Simulation summary

r2SCAN predicts that Ca3Mg2Ag6 intermetallic [Im-3m] has an energy above the hull (EAH) of 37 meV per atom, a cohesive energy of 2.67 eV/atom, a Fermi-level density of states of 0.41 per eV per atom, an unrenormalised electronic heat capacity coefficient of 10.7 mJ/(mol K²) and a volumetric mass density of 5.36 g cm⁻³.
r2SCAN predicts that VMnRu4Si2 (vanadium manganese ruthenium silicide) [R-3m] has an energy above the hull (EAH) of 0.0 meV per atom, a cohesive energy of 5.93 eV/atom, a Fermi-level density of states of 0.34 per eV per atom, an unrenormalised electronic heat capacity coefficient of 6.40 mJ/(mol K²) and a volumetric mass density of 9.17 g cm⁻³.
r2SCAN predicts that MnAuZn2 intermetallic [Fm-3m] has an energy above the hull (EAH) of 36 meV per atom, a cohesive energy of 2.59 eV/atom, a Fermi-level density of states of 0.28 per eV per atom, an unrenormalised electronic heat capacity coefficient of 2.64 mJ/(mol K²), a volumetric mass density of 10.67 g cm⁻³ and a heat of formation with spin-orbit effects included of -0.206 eV/atom.
r2SCAN predicts that CaAu4Ga2Al intermetallic [R-3m] has an energy above the hull (EAH) of 85 meV per atom, a cohesive energy of 3.57 eV/atom, a Fermi-level density of states of 0.29 per eV per atom, an unrenormalised electronic heat capacity coefficient of 5.36 mJ/(mol K²), a volumetric mass density of 10.76 g cm⁻³ and a heat of formation with spin-orbit effects included of -0.448 eV/atom.
r2SCAN gives Ca5Pd2Ag intermetallic [I4/mcm] an energy above the hull (EAH) of 0.0 meV per atom, a cohesive energy of 3.18 eV/atom, a Fermi-level density of states of 0.63 per eV per atom, an unrenormalised electronic heat capacity coefficient of 11.92 mJ/(mol K²) and a volumetric mass density of 3.94 g cm⁻³.
r2SCAN gives MgPd2Au intermetallic [Fm-3m] an energy above the hull (EAH) of 40 meV per atom, a cohesive energy of 3.83 eV/atom, a Fermi-level density of states of 0.20 per eV per atom, an unrenormalised electronic heat capacity coefficient of 1.84 mJ/(mol K²), a volumetric mass density of 11.29 g cm⁻³ and a heat of formation with spin-orbit effects included of -0.504 eV/atom.
r2SCAN predicts that Fe5Zn2B2 [Cmce] has an energy above the hull (EAH) of 121 meV per atom, a cohesive energy of 4.35 eV/atom, a Fermi-level density of states of 0.47 per eV per atom, an unrenormalised electronic heat capacity coefficient of 9.90 mJ/(mol K²) and a volumetric mass density of 7.42 g cm⁻³.
r2SCAN predicts that Mg5Ag2 intermetallic [C2/c] has an energy above the hull (EAH) of 29 meV per atom, a cohesive energy of 2.16 eV/atom, a Fermi-level density of states of 0.30 per eV per atom, an unrenormalised electronic heat capacity coefficient of 5.04 mJ/(mol K²) and a volumetric mass density of 4.02 g cm⁻³.